First-principles data

When LaY2ScSe6 (R3) is calculated with r²SCAN+rVV10 and r²SCAN (remark: signs depend on the cell's orientation), the piezoelectric charge constant (d11) is -4.5 pC/N, the piezoelectric charge constant (d14) is -0.5 pC/N, the piezoelectric charge constant (d15) is 2.5 pC/N, the piezoelectric charge constant (d22) is -0.9 pC/N, the piezoelectric charge constant (d31) is -0.4 pC/N and the piezoelectric charge constant (d33) is 3.1 pC/N. When O5 Sr1 Ti2 (C2, No. 5) is calculated with HSE06, the electronic contribution to the dielectric constant is 4.42, the refraction index is 2.10, the birefringence magnitude is 0.078, the below-gap reflectance is 0.126 and the electronic polarizability αe is 12.4 Å³ per formula unit. When Tl2BaTe2O8 (R-3m) is calculated with HSE06, the calculated E_gap is 3.47 eV. When amorphous Ta92Zr8 oxide is calculated with r²SCAN+rVV10 (remark: a learned potential made the glass), the average Born effective charge of O is -2.53 e, the average Born effective charge of Ta is 6.28 e and the average Born effective charge of Zr is 5.51 e. When Al7 Cu1 Sr2 (P4̄m2, No. 115) is calculated with r2SCAN, the G-modulus is 35.5 GPa, the elastic modulus is 89.3 GPa, the negative ratio of transverse to axial strain is 0.26, the calculated density is 3.33 g/cc, the hydrostatic bulk modulus is 61.1 GPa and the AU is 0.02. We ran r²SCAN+rVV10 on barium tellurite (P2₁/c, No. 14) and found that its effective mass of electrons is 3.40 m0. We ran r2SCAN on Ag1 La1 Y2 (P4mm, No. 99) and found that its mean atomic volume is 30.1 Å³/atom. We ran r2SCAN on Pd4 Sr1 Y1 (F4̄3m, No. 216) and found that its EFG tensor eigenvalue Vzz for Sr is 0.00 ×10²¹ V/m², its EFG tensor eigenvalue Vzz for Y is 0.00 ×10²¹ V/m², its EFG tensor eigenvalue Vzz for Pd is -11.2 ×10²¹ V/m², its η of the EFG at Pd is 0.00, its Pd NQCC (absolute value) is 178 MHz and its position of the highest-frequency peak in the palladium NQR spectrum is 53.4 MHz. When Nb3 O6 Ti1 (R3̄, No. 148) is calculated with r²SCAN+U, the conduction-band Fröhlich electron–phonon coupling constant is 1.72, the electron polaron binding energy is 120 meV and the mean longitudinal optical phonon energy is 68 meV. When Si incorporated on the Al sublattice in Al1 As3 In2 (I4̄m2, No. 119) is calculated with r²SCAN+rVV10 with HSE06 band edges, the transition level ε(+/0) measured from the VBM is 1.11 eV and the transition level ε(+/0) measured down from the CBM is 0.01 eV. We ran r2SCAN on Eu1 N2 Pu1 (R3̄m, No. 166) and found that its calculated band gap in the semiconducting spin channel is 1.47 eV. When Cr1 Ni3 Rh12 (P4/mmm, No. 123) is calculated with r2SCAN, the ρλ product along the least favorable axis is 7.42 ×10⁻¹⁶ Ω m² and the spin polarization of the current is -28 %. We ran r²SCAN with spin–orbit coupling on Ag2 O4 Si1 Zn1 (Pc, No. 7) (remark: The undoped crystal's own electrons and holes change the coefficient by 10 μV/K or more up to 10¹⁹ per cm³ at 900 K, and the second set's often at heavier doping and lower temperature too. Those values, of which some even have their sign reversed, hang on the gap, and on giving electrons and holes the same relaxation time. r2SCAN usually makes a gap too narrow. HSE06 gives these bands a gap of 2.18 eV; The holes are so heavy that they may hop rather than move in bands, which the calculation assumes) and found that its intrinsic carrier conc. (T = 600 K) is 1.3e+16 cm^-3 and its intrinsic carrier conc. (T = 900 K) is 5.7e+17 cm^-3. When titanium monosulphide (I4₁md, No. 109) is calculated with r2SCAN, the ε1 at 633 nm is 2.1 and the ε2 at 633 nm is 17. We ran HSE06 on C incorporated on the O sublattice in xenotime terbium(III) phosphate (remark: further charges may be stable; 4f levels left out) and found that its transition level ε(0/-) measured from the VBM is 4.17 eV, its transition level ε(0/-) measured down from the CBM is 3.71 eV, its transition level ε(-/2-) measured from the VBM is 5.17 eV and its transition level ε(-/2-) measured down from the CBM is 2.71 eV. When Nb6 Si5 (Ibam, No. 72) is calculated with r²SCAN, for the best-conducting or the mean polarisation (remark: above a zero of ε1 at 1.14 eV that is too damped to count), the first plasmon energy Ep (best-conducting or mean polarisation) is 20.84 eV. When Cr1 Fe12 Ge3 (Pm3̄m, No. 221) is calculated with r2SCAN, the Js is 1.63 T and the spin polarization at the Fermi level is -44 %. When Ag9 Sn1 Zn2 (P4/mmm, No. 123) is calculated with r2SCAN, the reflectance at 450 nm is 69 %, the reflectance at 550 nm is 85 %, the reflectance at 633 nm is 88 % and the reflectance at 650 nm is 88 %. When Pb incorporated on the Sb sublattice in Cu1 S4 Sb1 Sn1 (Imma, No. 74) (1 of 4 replaced) is calculated with HSE06, the DOS within ~0.4 eV of EF is 0.176 states/eV per atom. We ran r2SCAN on Au2CuAl (Cm) and found that its mean Bader effective charge QB of Au is -0.96 e, its mean Bader effective charge QB of Cu is 0.07 e and its mean Bader effective charge QB of Al is 1.85 e. When sodium chromium diphosphate (P2₁/c, No. 14) is calculated with r²SCAN+U, the EFG tensor eigenvalue Vzz for Na is -1.14 ×10²¹ V/m², the η of the EFG at Na is 0.31, the Na NQCC (absolute value) is 2.87 MHz, the position of the highest-frequency peak in the sodium NQR spectrum is 1.46 MHz, the EFG tensor eigenvalue Vzz for Cr is 0.41 ×10²¹ V/m² and the η of the EFG at Cr is 0.24. We ran r2SCAN on CrAu5 (Cmmm) and found that its mean atomic volume is 17.3 Å³/atom. We ran r2SCAN on In1 Ni1 Sc2 (P4/mmm, No. 123) (remark: metallic, and in good metals electrons carry most of the heat) and found that its B/G is 2.07, its longitudinal acoustic velocity is 5.06 km s⁻¹, its transverse wave speed cT is 2.74 km s⁻¹, its average sound speed v_avg is 3.06 km s⁻¹, its characteristic Debye temperature Θ is 342 K and its minimum lattice thermal conductivity is 0.82 W/(m·K). We ran HSE06 on F6 K1 Pu1 Rb2 (C2/m, No. 12) and found that its calculated E_gap is 3.40 eV.